Simulation summary

Crystal  Theory  Shift of the vacuum level caused by the 2D overlayer [eV]
MoSe$_2$ monolayer/Co(10$\bar{1}$0)  r2SCAN+rVV10  -0.700
monolayer MoTe2 on Cd(10-10)  r2SCAN+rVV10  0.025